| Formula | Functional | VBO (film relative to the substrate) [eV] | CBO (film relative to the substrate) [eV] |
|---|---|---|---|
| rhombohedral AgScO₂(01-12)/orthorhombic BaCl₂(100) junction | r2SCAN+rVV10 with HSE06 band edges | 1.94 | -0.785 |
| R3m MoS2(0001) on I41/a SrWO4(101) | r2SCAN+rVV10 with HSE06 band edges | 1.20 | -3.34 |